Computed values

compound & symmetry & method & E_exf (unrelaxed layer) [meV/Å²] & layer-to-layer distance in the crystal [angstrom] & minimum interatomic separation between neighbouring layers [angstrom] \\
\hline
C18H10Cd2N4O12 & C2/m, monoclinic & r²SCAN+rVV10 & 37.3 & 5.45 & 1.83 \\